Computed values

| compound | symmetry | case | theory | result |
|---|---|---|---|---|
| ordered In₀.₅Ga₀.₅MoO₄ | #164 | - | r²SCAN+U | bulk-to-shear modulus ratio 1.85; longitudinal sound velocity 4.29 km/s; transverse elastic wave velocity v_t 2.40 km/s; mean sound speed 2.68 km/s; Debye temp. 312 K; minimum phonon thermal conductivity 0.78 W/m·K |
| Ru₅Rh (101̄0) | #155 | 8.1 Å film | r²SCAN+D3(BJ) | density of states within about 0.2 eV of the Fermi energy 1.403 states/eV per atom |
| α-Al₂O₃ | #167 | complex of a La substitutional on Al and a Si substitutional on Al (LaAl–SiAl) | r²SCAN | (+2/+3) charge transition level above the VBM -0.50 eV; (+1/+2) charge transition level above the VBM -0.08 eV; (−1/+1) charge transition level above the VBM 6.16 eV |
| Ta₂PtPd | #65 | +1% biaxial strain in the (001) plane | HSEsol | density of states within about 0.2 eV of the Fermi energy 0.468 states/eV per atom; average Fermi velocity 6.739 10⁵ m/s; mean in-plane stress σ_∥ (positive = tensile) 5.529 GPa |
| ordered Sn₀.₁₂₅Ge₀.₈₇₅Te | #160 | - | r²SCAN+rVV10 | static relative permittivity 83 |
| Al3AsSb2 | Imm2 | at 1.5 GPa | PET-OMat-S (machine-learned potential) | average lattice thermal conductivity at 300 K 32.04 W/m·K; mean κ_lat of the monoisotopic crystal at T = 300 K 32.54 W/m·K |
| NbAu₃ | #59 | - | r²SCAN+SOC | calculated bandgap 0.0 eV |
| KAl2(PO4)2(OH)·4H2O | Pba2 | - | r²SCAN+rVV10 and r²SCAN | elastic modulus c11 116 GPa; elastic modulus c12 55.3 GPa; elastic modulus c13 17.7 GPa; elastic modulus c22 134 GPa; elastic modulus c23 37.8 GPa; elastic modulus c33 97.6 GPa |